DFT results

Task: estimate the r2SCAN+rVV10 result for Ca3Na2Cl8 (C2/m, no. 12).
Answer: energy above the convex hull 34 meV/atom, cohesion energy 4.06 eV/atom and volumetric mass density 2.10 g/cc

Q: What does DFT (r2SCAN) give for majindeite (Mo3Mg2O8)?
A: The energy above the convex hull is 0.0 meV/atom, the cohesion energy is 5.74 eV/atom and the volumetric mass density is 5.42 g/cc.

Task: estimate the DFT (r2SCAN) result for Mg2Sr6P (P21/c, no. 14).
Answer: energy above the convex hull 76 meV/atom, cohesion energy 2.27 eV/atom and volumetric mass density 2.53 g/cc

Q: What does r2SCAN+rVV10 give for C12H9GdN2O8 (Cc, no. 9)?
A: The energy above the convex hull is 171 meV/atom, the cohesion energy is 5.47 eV/atom and the volumetric mass density is 2.39 g/cc.

Task: estimate the r2SCAN+rVV10 result for ErMo(CN)8·4H2O (P4/nmm, no. 129) (remark: 4f levels left out).
Answer: energy above the convex hull 380 meV/atom, volumetric mass density 2.18 g/cc and total moment (4f moments not included) 0.00 μB per formula unit

Task: estimate the DFT (r2SCAN) result for cubic perovskite CaCsF3 (Pm-3m, no. 221).
Answer: energy above the convex hull 0.0 meV/atom, cohesion energy 4.82 eV/atom and volumetric mass density 4.14 g/cc

Q: What does DFT (r2SCAN) give for TmRbP4O12 (P21/c, no. 14) (remark: 4f levels left out)?
A: The energy above the convex hull is 0.0 meV/atom and the volumetric mass density is 4.02 g/cc.

Task: estimate the r2SCAN+U result for NpTlLiBr5 (C2/c, no. 15).
Answer: energy above the convex hull 51 meV/atom and volumetric mass density 4.91 g/cc

Task: estimate the r2SCAN+rVV10 result for NpMgBr6 (C2/m, no. 12).
Answer: energy above the convex hull 20 meV/atom, cohesion energy 3.57 eV/atom, volumetric mass density 4.92 g/cc and E_form (SOC) -1.615 eV/atom

Task: estimate the r2SCAN+rVV10 result for Cd2CaSb2 (P-3m1, no. 164).
Answer: energy above the convex hull 0.0 meV/atom, cohesion energy 2.67 eV/atom, volumetric mass density 5.94 g/cc and E_form (SOC) -0.578 eV/atom

Q: What does r2SCAN+rVV10 give for In2Zn2HgI6 (P-1, no. 2)?
A: The energy above the convex hull is 41 meV/atom, the cohesion energy is 2.16 eV/atom, the volumetric mass density is 5.42 g/cc and the E_form (SOC) is -0.495 eV/atom.

Task: estimate the r2SCAN+rVV10 result for Sr3SbBr3 (Pm-3m, no. 221).
Answer: energy above the convex hull 17 meV/atom, cohesion energy 3.89 eV/atom, volumetric mass density 3.98 g/cc and E_form (SOC) -2.017 eV/atom

Q: What does r2SCAN+U give for LiCo(CO3)(PO4) (P21)?
A: The energy above the convex hull is 109 meV/atom and the volumetric mass density is 2.94 g/cc.

Task: estimate the r2SCAN+U+rVV10 result for WLiKBr6 (P-31c, no. 163).
Answer: energy above the convex hull 39 meV/atom and volumetric mass density 4.18 g/cc

Task: estimate the r2SCAN+rVV10 result for C9H8N4 (P42/n, no. 86).
Answer: energy above the convex hull 484 meV/atom, cohesion energy 4.82 eV/atom and volumetric mass density 1.29 g/cc

Q: What does r2SCAN+rVV10 give for C16H8F4N2 (C2/c, no. 15)?
A: The energy above the convex hull is 355 meV/atom, the cohesion energy is 5.39 eV/atom and the volumetric mass density is 1.77 g/cc.

Q: What does r2SCAN+rVV10 give for C6H10NO5P (P-1, no. 2)?
A: The energy above the convex hull is 145 meV/atom, the cohesion energy is 4.71 eV/atom and the volumetric mass density is 1.74 g/cc.

Task: estimate the r2SCAN+rVV10 result for GeAsS (Pnna, no. 52).
Answer: energy above the convex hull 0.0 meV/atom, cohesion energy 3.65 eV/atom and volumetric mass density 4.12 g/cc

Task: estimate the DFT (r2SCAN) result for Bi2Ni4Zr3Sb2 (I-42m, no. 121).
Answer: energy above the convex hull 20 meV/atom, cohesion energy 4.70 eV/atom, volumetric mass density 8.53 g/cc and E_form (SOC) -0.552 eV/atom

Q: What does DFT (r2SCAN) give for LiBiC2O6 (R-3, no. 148)?
A: The energy above the convex hull is 0.0 meV/atom, the cohesion energy is 5.22 eV/atom, the volumetric mass density is 5.09 g/cc and the E_form (SOC) is -1.555 eV/atom.

Task: estimate the r2SCAN+rVV10 result for CsI4 (P21/c).
Answer: energy above the convex hull 0.0 meV/atom, cohesion energy 2.09 eV/atom, volumetric mass density 4.66 g/cc and E_form (SOC) -0.762 eV/atom

Q: What does DFT (r2SCAN) give for Tm5ErN6 (C2/m, no. 12) (remark: 4f levels left out)?
A: The energy above the convex hull is 3 meV/atom and the volumetric mass density is 11.05 g/cc.

Task: estimate the DFT (r2SCAN) result for Ti2Zn2BaO7 (Imm2, no. 44).
Answer: energy above the convex hull 59 meV/atom, cohesion energy 5.60 eV/atom and volumetric mass density 5.21 g/cc

Task: estimate the DFT (r2SCAN) result for HgMg2K3F9 (P-3m1, no. 164).
Answer: energy above the convex hull 24 meV/atom, cohesion energy 4.04 eV/atom, volumetric mass density 4.16 g/cc and E_form (SOC) -3.082 eV/atom

Q: What does r2SCAN+rVV10 give for PmNaBr4 (P2/m, no. 10) (remark: 4f levels left out)?
A: The energy above the convex hull is 60 meV/atom and the volumetric mass density is 4.13 g/cc.

Task: estimate the r2SCAN+U result for Ca2MnZrO6 (P21/c).
Answer: energy above the convex hull 3 meV/atom and volumetric mass density 4.61 g/cc

Task: estimate the DFT (r2SCAN) result for Mg3WO6 (P21/c).
Answer: energy above the convex hull 62 meV/atom, cohesion energy 5.73 eV/atom, volumetric mass density 5.74 g/cc and E_form (SOC) -2.715 eV/atom

Task: estimate the DFT (r2SCAN) result for CaZrP2O8 (C2/m, no. 12).
Answer: energy above the convex hull 42 meV/atom, cohesion energy 6.13 eV/atom and volumetric mass density 3.38 g/cc

Task: estimate the DFT (r2SCAN) result for SrAg3Li4F12 (Im-3, no. 204).
Answer: energy above the convex hull 0.0 meV/atom, cohesion energy 3.89 eV/atom and volumetric mass density 5.02 g/cc

Q: What does r2SCAN+U give for Pu3Cs4Si4O17 (P1, no. 1)?
A: The energy above the convex hull is 16 meV/atom and the volumetric mass density is 5.55 g/cc.

Task: estimate the DFT (r2SCAN) result for BaS4O13 (C2/c).
Answer: energy above the convex hull 0.0 meV/atom, cohesion energy 4.43 eV/atom and volumetric mass density 2.99 g/cc

Task: estimate the r2SCAN+U result for NiNb2O6 (Pbcn).
Answer: energy above the convex hull 0.0 meV/atom and volumetric mass density 5.61 g/cc